Simulation summary

Hf₃LiTe₆ (P3̄m1) by phonons alone in PBEsol, at 300 K -> electron λ_mfp(300 K) 4.1 nm
NiHf₆Sb₂ (P6̄2m) by the Boltzmann equation for a metal (on r2SCAN's electron-phonon coupling, with PBEsol's spin-orbit correction) -> electron λ_mfp(300 K) 4.2 nm, phonon contribution to the electrical resistivity at room temperature 46.20 μΩ-cm, r2SCAN resistivity of a square wire of width 8 nm at room temperature, including any spin-orbit correction 20.3 μΩ-cm, r2SCAN Drude scattering time τ of electrons at room temperature, including any SOC correction 9.9 fs, r2SCAN electrical resistivity anisotropy ratio (max/min, including any SOC correction) 13.29, electrical resistivity due to phonon scattering at room temperature in the direction of highest conductivity (r²SCAN plus any spin-orbit coupling correction) 17.72 μΩ-cm